Computed values

r²SCAN gives RuRh6Ga (P4/mmm) an elastic constant (C11) of 417 GPa, an elastic constant (C12) of 192 GPa, an elastic constant (C13) of 193 GPa, an elastic constant (C33) of 396 GPa, an elastic constant (C44) of 158 GPa and an elastic constant (C66) of 179 GPa. r2SCAN+U gives La2CoPdO6 (P21/c) an elastic constant (C11) of 248 GPa, an elastic constant (C12) of 136 GPa, an elastic constant (C13) of 135 GPa, an elastic constant (C22) of 195 GPa, an elastic constant (C23) of 120 GPa and an elastic constant (C33) of 252 GPa. r²SCAN gives La5Pt2Ag (I4/mcm) an elastic constant (C11) of 59.2 GPa, an elastic constant (C12) of 50.7 GPa, an elastic constant (C13) of 36.7 GPa, an elastic constant (C33) of 50.1 GPa, an elastic constant (C44) of 8.2 GPa and an elastic constant (C66) of 8.2 GPa. r²SCAN gives orthorhombic Ba2SiO4 (Pnma) an elastic constant (C44) of 22.1 GPa, an elastic constant (C55) of 43.5 GPa and an elastic constant (C66) of 45.4 GPa. r²SCAN predicts that ordered Mg0.5Hg0.5S (Pna21) has an elastic constant (C44) of 15.1 GPa, an elastic constant (C55) of 14.8 GPa and an elastic constant (C66) of 16.7 GPa. r2SCAN+rVV10 predicts that La4PdSe2S (P2/m) has an elastic constant (C44) of 43.2 GPa, an elastic constant (C55) of 34.7 GPa, an elastic constant (C66) of 31.6 GPa, an elastic constant (C15) of -5.5 GPa, an elastic constant (C25) of 13.5 GPa and an elastic constant (C35) of 3.9 GPa. r²SCAN predicts that Na3Mg2SbO6 (C2/m) has an elastic constant (C46) of -0.7 GPa. r²SCAN gives AgV2O6 (C2/c) (remark: elastically unstable) an elastic constant (C44) of 14.2 GPa, an elastic constant (C55) of 22.1 GPa, an elastic constant (C66) of -37.0 GPa, an elastic constant (C15) of -0.3 GPa, an elastic constant (C25) of -1.9 GPa and an elastic constant (C35) of -6.2 GPa. r²SCAN predicts that Ba3Pd4In4 (Immm) has an elastic constant (C11) of 81.3 GPa, an elastic constant (C12) of 63.5 GPa, an elastic constant (C13) of 38.7 GPa, an elastic constant (C22) of 75.6 GPa, an elastic constant (C23) of 29.3 GPa and an elastic constant (C33) of 106 GPa. r²SCAN predicts that ZrMn5Al7 (Cm) has an elastic constant (C11) of 215 GPa, an elastic constant (C12) of 33.7 GPa, an elastic constant (C13) of 56.1 GPa, an elastic constant (C22) of 229 GPa, an elastic constant (C23) of 35.7 GPa and an elastic constant (C33) of 181 GPa. r2SCAN+rVV10 predicts that SnBr2 (Pnma) has an elastic constant (C44) of 10.8 GPa, an elastic constant (C55) of 13.3 GPa and an elastic constant (C66) of 6.7 GPa. r²SCAN gives CaCd2 (P63/mmc) an elastic constant (C11) of 85.1 GPa, an elastic constant (C12) of 28.7 GPa, an elastic constant (C13) of 24.6 GPa, an elastic constant (C33) of 93.6 GPa and an elastic constant (C44) of 24.9 GPa. r²SCAN predicts that LaNiGa2 (Cmmm) has an elastic constant (C11) of 170 GPa, an elastic constant (C12) of 52.1 GPa, an elastic constant (C13) of 49.2 GPa, an elastic constant (C22) of 184 GPa, an elastic constant (C23) of 58.4 GPa and an elastic constant (C33) of 147 GPa. r²SCAN predicts that La(SH)S (P21/m) (remark: elastically unstable) has an elastic constant (C46) of 0.2 GPa. r²SCAN predicts that AgPS (Pnma) has an elastic constant (C11) of 129 GPa, an elastic constant (C12) of 24.9 GPa, an elastic constant (C13) of 61.9 GPa, an elastic constant (C22) of 89.1 GPa, an elastic constant (C23) of 35.9 GPa and an elastic constant (C33) of 94.7 GPa. r²SCAN gives BiTiS2 (P2/c) an elastic constant (C44) of 38.8 GPa, an elastic constant (C55) of 17.2 GPa, an elastic constant (C66) of 7.6 GPa, an elastic constant (C15) of 24.5 GPa, an elastic constant (C25) of -2.4 GPa and an elastic constant (C35) of -15.6 GPa. r²SCAN gives BaPdScS3 (Cmcm) an elastic constant (C12) of 54.6 GPa, an elastic constant (C22) of 94.4 GPa, an elastic constant (C23) of 41.4 GPa and an elastic constant (C33) of 115 GPa. r2SCAN+rVV10 predicts that La2YBi3 (Immm) has an elastic constant (C44) of 20.1 GPa, an elastic constant (C55) of 59.8 GPa and an elastic constant (C66) of 20.7 GPa. r²SCAN gives Ca4Rh2Zn3 (C2/m) an elastic constant (C11) of 65.7 GPa, an elastic constant (C12) of 40.6 GPa, an elastic constant (C13) of 25.2 GPa, an elastic constant (C22) of 82.5 GPa, an elastic constant (C23) of 33.0 GPa and an elastic constant (C33) of 63.6 GPa. r²SCAN predicts that MgNi2Sn2 (Pmmn) has an elastic constant (C11) of 189 GPa, an elastic constant (C12) of 57.3 GPa, an elastic constant (C13) of 83.7 GPa, an elastic constant (C22) of 175 GPa, an elastic constant (C23) of 52.0 GPa and an elastic constant (C33) of 173 GPa. r²SCAN predicts that Mg4Rh2SnSi (P-6m2) has an elastic constant (C11) of 197 GPa, an elastic constant (C12) of 109 GPa, an elastic constant (C13) of 42.5 GPa, an elastic constant (C33) of 123 GPa and an elastic constant (C44) of 52.1 GPa. r²SCAN gives BaCa2Pd (Cmcm) an elastic constant (C44) of 8.3 GPa, an elastic constant (C55) of 14.9 GPa and an elastic constant (C66) of 13.8 GPa. r²SCAN gives Zr3MoMn8 (P1) an elastic constant (C24) of 3.1 GPa, an elastic constant (C25) of 0.3 GPa, an elastic constant (C26) of -0.2 GPa, an elastic constant (C34) of -1.4 GPa, an elastic constant (C35) of -2.8 GPa and an elastic constant (C36) of -2.4 GPa. r2SCAN+rVV10 gives C10H8N4O2 (P-1) an elastic constant (C11) of 18.1 GPa, an elastic constant (C12) of 9.5 GPa, an elastic constant (C13) of 8.1 GPa, an elastic constant (C22) of 44.1 GPa, an elastic constant (C23) of 6.5 GPa and an elastic constant (C33) of 18.4 GPa.